{"formula": "Ru₂Si on silicon(111), with Sc segregated at the interface", "xc": "r2SCAN with HSE06 band edges", "remark": "this method failed its lab check", "Schottky barrier Φ_n [eV]": 0.50, "Schottky barrier Φ_p [eV]": 0.61}